Rh4IrNb5 (space group P4/mmm, no. 123)
functional: r2SCAN+D3(BJ)
unit cell volume (Z = 1): 154.5 Å³

Ga3Sc5 (space group P63/mcm, no. 193)
functional: revPBE+D3
conventional cell volume (16 atoms): 320.0 Å³
volume per atom: 20.00 Å³

SrFeCO2 (space group P4/mmm)
functional: rev-vdW-DF2
volume of the unit cell (5 atoms): 58.48 Å³

Sc3O4F (space group Pnma)
functional: DFT (r2SCAN)
cell volume: 427.2 Å³
number of atoms in the cell: 32
volume per atom: 13.35 Å³

Cr3HfN4 (space group Pm-3m, no. 221)
functional: DFT-PBE
remark: not the ground state
conventional cell volume (8 atoms): 79.37 Å³

YTaGe (space group P4/nmm)
functional: DFT (r2SCAN)
unit cell volume (6 atoms): 126.4 Å³

Pd4InGa5 (space group Cm)
functional: SevenNet-l3i5 (machine-learned potential)
volume of the conventional unit cell: 351.3 Å³
number of formula units Z: 2

AlGaPN (space group Pmm2, no. 25)
functional: BLYP
unit cell volume: 65.75 Å³
number of atoms in the cell: 4

Zn4O3Se (space group I-42m, no. 121)
functional: DFT-PBEsol
cell volume: 222.8 Å³
number of formula units Z: 2

Ti7Mn3Mg3LiN14 (space group P1, no. 1)
functional: DFT (r2SCAN)
unit cell volume (28 atoms): 272.7 Å³

AgNbO3 (space group R-3)
functional: SevenNet-l3i5 (machine-learned potential)
cell volume V (hexagonal axes): 426.8 Å³
number of atoms in the cell: 30

Ga2InPSb2 (space group I-4m2, no. 119)
functional: DFT (r2SCAN)
volume of the conventional unit cell: 332.3 Å³
number of formula units Z: 2
volume per atom: 27.69 Å³

Ca3CsO (space group Amm2, no. 38)
functional: DFT (r2SCAN)
cell volume (80 atoms): 3590 Å³
volume per atom: 44.88 Å³

Cs2SbF6 (space group Fm-3m)
functional: DFT (r2SCAN)
unit cell volume (36 atoms): 781.3 Å³

ThCuKSe3 (space group Cmcm, no. 63)
functional: rev-vdW-DF2
volume of the conventional unit cell (24 atoms): 651.6 Å³

Mg2CoGa3 (space group Cmcm)
functional: DFT (r2SCAN)
conventional cell volume: 375.4 Å³
number of atoms in the cell: 24

Ni3S4 (space group Fd-3m)
functional: PET-OMAD-S (machine-learned potential)
unit-cell volume: 802.3 Å³
number of atoms in the cell: 56

RuWTi2 (space group P4/mmm, no. 123)
functional: r2SCAN+SOC
unit-cell volume (4 atoms): 60.51 Å³

GaBP2 (space group R3m, no. 160)
functional: DFT-PBE
unit cell volume (hexagonal axes, 12 atoms): 193.0 Å³
volume per atom: 16.09 Å³

AgLi3I4 (space group Pmn21, no. 31)
functional: DFT-PBE
cell volume V (Z = 2): 546.2 Å³
volume per atom: 34.14 Å³

CuZrGe2 (space group P4/nmm, no. 129)
functional: PET-OMat-S (machine-learned potential)
volume of the conventional unit cell: 133.9 Å³
number of atoms in the cell: 8

Sc4AlN5 (space group I4/m, no. 87)
functional: DFT-PBEsol
unit cell volume (20 atoms): 213.8 Å³

CdMgO2 (space group R-3m, no. 166)
functional: DFT-PBEsol
cell volume V (hexagonal axes): 134.4 Å³
number of formula units Z: 3

tetragonal perovskite TaNaO3
functional: DFT (r2SCAN)
cell volume: 118.8 Å³
number of formula units Z: 2